First-principles data

Q: What does PBEsol+DMFT give for tetragonal LaTiAlGe2 (I-4m2)?
A: The γ_el is 9.010 mJ/(mol K²).

Task: estimate the PBEsol+DMFT result for hexagonal Sc3CoAl3SiGe (P-6).
Answer: γ_el 7.650 mJ/(mol K²)

Task: estimate the PBEsol+DMFT result for cubic Co3InN (Pm-3m).
Answer: γ_el 35.705 mJ/(mol K²)

Task: estimate the PBEsol+DMFT result for cubic Cr2CoGe (F-43m).
Answer: γ_el 33.416 mJ/(mol K²)

Task: estimate the PBEsol+DMFT result for GaNi2Al (Fm-3m).
Answer: γ_el 4.152 mJ/(mol K²)

Q: What does PBEsol+DMFT give for TiIr2B4 (Immm) (on the lattice of TiCo2B4)?
A: The γ_el is 5.621 mJ/(mol K²).

Q: What does PBEsol+DMFT give for monoclinic Ca2Mn2Rh2As3P (C2)?
A: The γ_el is 17.60 mJ/(mol K²).

Q: What does PBEsol+DMFT give for a (110) slab of tetragonal CoCu2Al2 (I4mm) (d_slab = 8.4 Å)?
A: The γ_el is 13.015 mJ/(mol K²).

Task: estimate the PBEsol+DMFT result for trigonal Ti3Pd4In2 (P-3m1).
Answer: γ_el 26.838 mJ/(mol K²)

Q: What does PBEsol+DMFT give for orthorhombic Co2Pt (Cmcm) (under uniaxial strain of -1.2% in the [100] direction)?
A: The γ_el is 51.45 mJ/(mol K²).

Q: What does PBEsol+DMFT give for a (110) slab of tetragonal RuIr4 (I4/m) (d_slab = 4.3 Å)?
A: The γ_el is 22.645 mJ/(mol K²).

Task: estimate the PBEsol+DMFT result for orthorhombic CaTi2O4 (Cmcm).
Answer: γ_el 10.451 mJ/(mol K²)

Task: estimate the PBEsol+DMFT result for tetragonal Ta4Rh (I4/m) (ε_biax = -3% in the (001) plane).
Answer: γ_el 8.215 mJ/(mol K²)

Task: estimate the PBEsol+DMFT result for tetragonal ScTiSi (P4/nmm).
Answer: γ_el 7.038 mJ/(mol K²)

Q: What does PBEsol+DMFT give for a (100)-oriented slab of dicobalt germanide (Co2Ge) (thickness ≈ 7 Å, Ir substituted for the outermost Co)?
A: The γ_el is 22.929 mJ/(mol K²).

Q: What does PBEsol+DMFT give for cubic Cs2LaRuO6 (Fm-3m)?
A: The γ_el is 24.17 mJ/(mol K²).

Task: estimate the PBEsol+DMFT result for monoclinic CoRuAs2 (P2_1/m) (at the lattice parameters of CoRuP2).
Answer: γ_el 2.952 mJ/(mol K²)

Task: estimate the PBEsol+DMFT result for hexagonal ZrHfCrC (P-6m2) (at the lattice parameters of ZrWCrC).
Answer: γ_el 11.232 mJ/(mol K²)

Q: What does PBEsol+DMFT give for orthorhombic Mn4GaAl (Cmmm)?
A: The γ_el is 24.132 mJ/(mol K²).

Task: estimate the PBEsol+DMFT result for tetragonal Sc5PdGe4 (P4/mmm).
Answer: γ_el 17.56 mJ/(mol K²)

Task: estimate the PBEsol+DMFT result for cubic ScCo2Pb (Fm-3m).
Answer: γ_el 47.80 mJ/(mol K²)

Q: What does PBEsol+DMFT give for monoclinic Ir2Co8CuNi (C2)?
A: The γ_el is 135.6 mJ/(mol K²).

Task: estimate the PBEsol+DMFT result for Zr2FeAl3 (P63/mmc) (remark: not the ground state).
Answer: γ_el 23.046 mJ/(mol K²)

Task: estimate the PBEsol+DMFT result for trigonal dimolybdenum boride (Mo2B) (P-31m).
Answer: γ_el 3.684 mJ/(mol K²)
As measured, Mo2B (I4/mcm) has a Sommerfeld coefficient of 8.52 mJ/(mol K²).

Task: estimate the PBEsol+DMFT result for a (110) slab of tetragonal Hf3ZrFe4 (P4/mmm) (d_slab = 4.4 Å).
Answer: γ_el 60.384 mJ/(mol K²)

Q: What does PBEsol+DMFT give for trigonal Zr3CrIn2C2 (P3m1)?
A: The γ_el is 27.584 mJ/(mol K²).

Task: estimate the PBEsol+DMFT result for TiTaNb2Ge2 (P4mm).
Answer: γ_el 8.814 mJ/(mol K²)

Task: estimate the PBEsol+DMFT result for tetragonal TiAl2Si (I-4m2) (at the lattice parameters of ZrAl2Si).
Answer: γ_el 3.476 mJ/(mol K²)

Task: estimate the PBEsol+DMFT result for cubic titanium phosphide (TiP) (Fm-3m).
Answer: γ_el 3.656 mJ/(mol K²)

Task: estimate the PBEsol+DMFT result for half-Heusler HfRuSb.
Answer: γ_el 8.508 mJ/(mol K²)

Task: estimate the PBEsol+DMFT result for B11 TiAu.
Answer: γ_el 2.910 mJ/(mol K²)

Task: estimate the PBEsol+DMFT result for trigonal NiIn2SnBi (P3m1).
Answer: γ_el 6.430 mJ/(mol K²)